Simulation summary

MnTi3Sn2(PO4)6 (space group #146) | r²SCAN+U | shortest P–O distance: 1.50 Å | shortest Ti–O distance: 1.85 Å | shortest Mn–O distance: 2.07 Å | shortest Sn–O distance: 2.18 Å
BaSr2Te3 (space group #164), p-type conduction | r²SCAN with spin–orbit coupling | Seebeck coefficient α for a doping density of 1e+18/cm³ at 300 K: 467 μV/K | Seebeck coefficient α for a doping density of 1e+19/cm³ at 300 K: 274 μV/K | Seebeck coefficient α for a doping density of 1e+20/cm³ at 300 K: 109 μV/K
Zr2Nb2Au (space group #139) | DFT (r2SCAN) | electron occupation of the 4d subshell per zirconium atom: 3.0 | centroid of the occupied Zr 4d PDOS (EF = 0): -1.84 eV | electron occupation of the 4d subshell per niobium atom: 4.3 | centroid of the occupied Nb 4d PDOS (EF = 0): -1.57 eV | electron occupation of the 5d subshell per gold atom: 9.5 | centroid of the occupied Au 5d PDOS (EF = 0): -5.42 eV
Pb3Te2S (space group Immm) | r²SCAN+rVV10 | effective mass of holes in the b direction: 0.097 mₑ | c-axis hole effective mass: 0.21 mₑ | a-axis hole mass mh,a: 0.26 mₑ
S2Br2 (space group #41) | r²SCAN+rVV10 | computed minimum direct band gap: 2.29 eV
TaRh2 (space group #65) | DFT (r2SCAN) | elastic tensor component C11: 390 GPa | elastic tensor component C12: 203 GPa | elastic tensor component C13: 223 GPa | elastic tensor component C22: 404 GPa | elastic tensor component C23: 192 GPa | elastic tensor component C33: 423 GPa
Mg2Ir3Al9 (space group #63) | DFT (r2SCAN) | C_abs/V of a small sphere in water (400–700 nm): 16 μm²/μm³ | C_abs/V of a small sphere in water (700–1350 nm): 5.7 μm²/μm³
RbZn4P3 (space group #123) | HSE06 with spin–orbit coupling | conductivity-to-relaxation-time ratio (undoped, a direction, 600 K): 0.0015 ×10¹⁸ per Ω m s | conductivity-to-relaxation-time ratio (undoped, a direction, 900 K): 0.055 ×10¹⁸ per Ω m s | intrinsic c-axis conductivity normalised by the relaxation time τ at 900 K: 0.0012 ×10¹⁸ per Ω m s
Ag2MnWO6 (space group P-31c) | HSE06+D3 | max. atomic moment: 2.60 μB | spontaneous magnetization: 0.00 T | energy of the lowest non-ferromagnetic order relative to the ferromagnetic state: -1 meV per magnetic atom
Al2BAs3 (space group #156) | B3PW91 | computed direct band gap: 1.630 eV
Na6PoO6 (space group #148) | DFT (r2SCAN) | effective hole mass parallel to the ab plane: 13 mₑ | c-axis hole effective mass: 21 mₑ
Pb3ZrTi2O9 (space group #25), point defect Eu_{Pb}, 1a site, fractional coordinates 0, 0, 0, growth limit where the defect forms most readily | r²SCAN with HSE06 band edges | E_f(q = +1, EF = E_VBM): -1.58 eV | E_f(q = 0, EF = E_VBM): 0.14 eV
Y2CuGeBi (0001) (space group #194) | DFT (r2SCAN) | surface energy σ: 1.26 J m⁻²
Tl5CrBr8 (space group #65) | r²SCAN+U+rVV10 | AFM ordering temperature (TN): 3.0 K | mean-field ordering temperature: 4.2 K | Curie–Weiss temperature: -4.2 K | magnon energy bandwidth: 0.72 meV
Rb2PuCl6 (space group #164) | PBEsol+SOC | magnetic moment: 0.41 μB/atom
Ti2Pd6Cu (space group #69) | DFT (r2SCAN) | V/N: 14.7 A^3/atom
Ba2CuWO6 (space group #139), temp. 300 K | DFT (r2SCAN) | cutoff frequency for 50% of the phonon heat transport: 71 cm^-1 | cutoff frequency for 90% of the phonon heat transport: 315 cm^-1
Ba2LuBiO6 (space group #148) | DFT (r2SCAN) | phonon cutoff frequency: 689 cm^-1 | DOS-weighted average phonon frequency ωav: 261 cm^-1 | Debye temperature θD from the average phonon frequency: 501 K | maximum phonon gap: 128 cm^-1 | vibrational energy at 0 K: 48.6 meV per atom | specific heat capacity at constant volume cV (T = 298 K): 0.281 J g⁻¹ K⁻¹
Ti3Nb3Au (space group #2) | DFT (r2SCAN) | total spin mag. moment incl. SO coupling: 0.67 μB per formula unit
Cs3HIF (space group #11) | hybrid DFT (HSE06) | computed electronic band gap: 4.11 eV
La2CuS4 (space group #11) | DFT (r2SCAN) | Vzz(Cu): 4.48 ×10²¹ V/m² | EFG asymmetry parameter η at the Cu site: 0.88 | Cu quadrupolar coupling constant CQ (absolute value): 23.9 MHz | highest nuclear quadrupole resonance frequency of copper: 13.4 MHz
Cu2SiSeS2 (space group #44), point defect V_{Cu}, in the growth regime where the defect forms most readily | r²SCAN with HSE06 band edges | defect formation energy with EF halfway between the VBM and CBM: 0.26 eV
Zr6FeGe2 (space group #189) | DFT (r2SCAN) (remark: metallic, and in good metals electrons carry most of the heat) | Pugh's ratio B/G: 2.07 | longitudinal wave velocity: 5.15 km/s | vt: 2.79 km/s | mean sound velocity vm: 3.11 km/s | ΘD: 342 K | κL,min: 0.81 W/(m K)
Cu3GaSe4 (space group #121) | DFT (r2SCAN) | interband ε2 at 0.5 eV: 27 | interband ε2 at 0.75 eV: 20 | interband ε2 at 1 eV: 6.9 | interband ε2 at 1.25 eV: 3.4 | interband ε2 at 1.5 eV: 1.4 | interband ε2 at 2 eV: 0.53